According to HSE06, a chemically disordered alloy of Bi2Te0.733Se2.267 (R-3m) has a calculated gap bowing of 0.47 eV.